CdMnCl4 (space group R-3m); r2SCAN+U+rVV10; electron effective mass 0.46 m0
Fr2Na3Br5 (space group C2/m); r2SCAN+rVV10; convex hull distance ΔE$_{hull}$ 46 meV/atom; ρ$_{calc}$ 4.33 g cm⁻³; formation energy with SOC -1.830 eV per atom
Ce$_{2}$PuTaN$_{5}$ (space group Cmc2$_{1}$); r2SCAN; magnetization 0.53 T; electron spin polarisation at ε$_{F}$ 98 %
LiCaVF$_{6}$ (space group P312); r2SCAN+U; rms atomic displacement of lithium per Cartesian direction at 0 K 0.089 angstrom; rms atomic displacement of calcium per Cartesian direction at 0 K 0.049 angstrom; rms atomic displacement of vanadium per Cartesian direction at 0 K 0.041 angstrom; rms atomic displacement of fluorine per Cartesian direction at 0 K 0.065 angstrom
(10$\bar{1}$1)-oriented SrSbAsO$_{6}$ surface (space group P312), terminated by O over O and As, from the bulk band edges; r2SCAN; surface electron affinity χ 4.16 eV
MnGa2SnN4 (space group I-42m), (111) surface; r2SCAN (remark: may be polar); surface energy γ 1.57 J/m²
VW$_{2}$ (space group I4/mmm); RPA@PBEsol (remark: doubtful: it includes the strain energy of another functional's geometry); ΔH$_{f}$ -0.06 eV per atom
La$_{6}$As$_{3}$P$_{2}$Se (space group C2/m); r2SCAN+rVV10; V/N 28.6 Å³/atom